DFT results

Calculations on chromite (FeCr₂O₄) with vdW-DF3-opt2 yield a volume of the conventional unit cell (56 atoms) of 574.0 Å³.

With PET-OMat-S (machine-learned potential), we obtain for C15 NbCr₂ in Fd3̄m a volume of the conventional unit cell of 336.0 Å³ and a number of formula units Z of 8.

With r2SCAN, we obtain for Zr₅C₃S in P6₃mc a volume of the conventional unit cell (18 atoms) of 281.2 Å³ and a volume per atom of 15.62 Å³.

With LDA, we obtain for GeSc₄Te₇ in P3̄m1 a volume of the conventional unit cell of 331.1 Å³, a number of atoms in the cell of 12 and a volume per atom of 27.59 Å³.

Calculations on Ba₂ZnSe₃ in Pnma with r2SCAN yield a volume of the conventional unit cell (Z = 4) of 722.2 Å³ and a volume per atom of 30.09 Å³.

Calculations on Nb₁₀Ga₇ in P3̄1m with r2SCAN+SOC yield a volume of the conventional unit cell of 286.6 Å³ and a number of atoms in the cell of 17.

With r2SCAN, we obtain for Ag2NiVS4 in P-42m a volume of the conventional unit cell (Z = 1) of 189.6 Å³.

Calculations on Ag₅Cu in Pmmm with r2SCAN yield a volume of the conventional unit cell (6 atoms) of 98.21 Å³ and a volume per atom of 16.37 Å³.

Calculations on Li₂PtBi in F4̄3m with r2SCAN yield a volume of the conventional unit cell (Z = 4) of 275.2 Å³ and a volume per atom of 17.20 Å³.

Calculations on LiFeNbO₄ in Imm2 with r2SCAN+U yield a volume of the conventional unit cell (Z = 2) of 153.6 Å³.

Calculations on TaW in Cmmm with r2SCAN yield a volume of the conventional unit cell (Z = 2) of 67.12 Å³.

With r2SCAN, we obtain for ScB4N5 in I-4m2 a volume of the conventional unit cell of 144.0 Å³ and a number of formula units Z of 2.

With r2SCAN, we obtain for lanarkite (dilead oxide sulfate) a volume of the conventional unit cell (Z = 4) of 503.0 Å³.

Calculations on orthorhombic chromium monoboride with PBEsol yield a volume of the conventional unit cell (8 atoms) of 65.08 Å³.

Calculations on LiHfIrGe in F4̄3m with LDA yield a volume of the conventional unit cell (16 atoms) of 232.4 Å³ and a volume per atom of 14.52 Å³.

Calculations on AuCuIn₂O₄ in P6̄m2 with r2SCAN yield a volume of the conventional unit cell of 113.7 Å³, a number of formula units Z of 1 and a volume per atom of 14.21 Å³.